First-principles data

We ran r2SCANh on rocksalt MnO (Fm-3m) and found that its m_spin(Mn) is 4.23 μ_B. Measurements on MnO (Fm-3m) find an ordered moment of 4.7 μB (rock-salt, for Mn).